Calculated properties

monoclinic Y8C3I9 [C2/m]
functional: r²SCAN+rVV10
unit-cell volume: 2298 Å³
number of formula units Z: 4

orthorhombic Sn2TiGeO8 [Cmm2]
functional: SevenNet-0 (machine-learned potential)
unit cell volume: 273.3 Å³
number of atoms in the cell: 24

Ca2PI [R-3m]
functional: BLYP+D3(BJ)
cell volume V (hexagonal axes, Z = 3): 337.5 Å³

orthorhombic Mg-La-Hg-Sn compound Mg2La4HgSn [Pmmm]
functional: hybrid DFT (HSE06)
unit cell volume (Z = 1): 246.0 Å³

tetragonal ZrSe (zirconium selenide) [P4/nmm]
functional: r²SCAN+D3(BJ)
unit cell volume: 80.85 Å³
number of formula units Z: 2

MoP [P-6m2]
functional: DFT (LDA)
unit cell volume (Z = 1): 27.99 Å³

LiRaYO3 [Cmcm]
functional: DFT (r2SCAN)
cell volume V (24 atoms): 365.8 Å³

Rh7Ni2 [P-31m]
functional: r²SCAN+rVV10
volume of the conventional unit cell: 117.6 Å³
number of atoms in the cell: 9
volume per atom: 13.07 Å³

orthorhombic La3AlO6 (lanthanum aluminum oxide) [Cmc21]
functional: r²SCAN+rVV10
unit cell volume: 616.0 Å³
number of atoms in the cell: 40

Heusler SnRu2Zr
functional: SOGGA11
conventional cell volume (Z = 4): 271.5 Å³
volume per atom: 16.97 Å³

monoclinic HfTe2 (hafnium telluride) [C2/m]
functional: rev-vdW-DF2
conventional cell volume: 544.7 Å³
number of atoms in the cell: 18

triclinic Ca-Al compound Ca8Al3 [P-1]
functional: DFT (r2SCAN)
cell volume V: 706.4 Å³
number of atoms in the cell: 22
volume per atom: 32.11 Å³

langbeinite-type Tl2Mn2S3O12
functional: r²SCAN+U+rVV10
volume of the conventional unit cell (Z = 4): 1045 Å³
volume per atom: 13.75 Å³

cubic Si4C3Ge [P-43m]
functional: DFT (PBEsol)
volume of the conventional unit cell (Z = 1): 100.6 Å³

Zn6SSe3Te2 [P3m1]
functional: Stillinger-Weber (force field)
conventional cell volume: 291.8 Å³
number of formula units Z: 1
volume per atom: 24.31 Å³

monoclinic Cd2Cs2SPo2 [C2/m]
functional: PET-MAD-S 1.6 (machine-learned potential)
unit-cell volume (14 atoms): 548.7 Å³

LiRhF4 [C2/m]
functional: r²SCAN+rVV10
cell volume V: 262.1 Å³
number of atoms in the cell: 24

TiTaMo2 [Pmmm]
functional: DFT (PBEsol)
volume of the conventional unit cell: 63.49 Å³
number of formula units Z: 1

orthorhombic Ba5As2O2 [Ima2]
functional: r²SCAN+rVV10
unit cell volume: 1144 Å³
number of formula units Z: 4

LiMgCl3 [C2/m]
functional: r²SCAN+rVV10
cell volume: 401.4 Å³
number of formula units Z: 4
volume per atom: 20.07 Å³

monoclinic Rh-Co-Al compound RhCoAl2 [C2/m]
functional: PET-OMat-S (machine-learned potential)
remark: not the ground state
unit cell volume (8 atoms): 106.8 Å³

Ni2In-type CaH2
functional: DFT (r2SCAN)
conventional cell volume: 66.66 Å³
number of atoms in the cell: 6

monoclinic RbLiTiSe3 (rubidium lithium titanium selenide) [C2/c]
functional: r²SCAN+rVV10
unit cell volume: 619.7 Å³
number of atoms in the cell: 24

Ti2Ni2GeSi3 [Pm]
functional: DFT (PBE)
unit cell volume (8 atoms): 112.9 Å³
volume per atom: 14.11 Å³

Hf8Ti24CuC20S16 [P3m1]
functional: DFT (r2SCAN)
unit cell volume (69 atoms): 919.8 Å³

NaLaSn2(P2S6)2 [P1]
functional: DFT (r2SCAN)
volume of the conventional unit cell (20 atoms): 471.8 Å³

chalcopyrite AlAgSe2
functional: PET-OMAD-S+D3(BJ) (machine-learned potential)
conventional cell volume (16 atoms): 372.6 Å³

monoclinic Ti7CoSi8 (titanium cobalt silicide) [Pm]
functional: DFT (PBEsol)
unit cell volume (16 atoms): 225.6 Å³

C40 NbSi2 [P6222]
functional: r²SCAN+D4
unit-cell volume (Z = 3): 130.0 Å³

hexagonal K-Li-Bi compound K2LiBi [P63/mmc]
functional: HSE06+D3
unit cell volume (8 atoms): 260.2 Å³
volume per atom: 32.53 Å³

HgTiO3 [C2/c]
functional: DFT (r2SCAN)
unit cell volume: 546.8 Å³
number of formula units Z: 8

trigonal ZrPd2O6 (zirconium palladium oxide) [P-31m]
functional: MACE-MPA-0+D3(BJ) (machine-learned potential)
unit cell volume (9 atoms): 104.7 Å³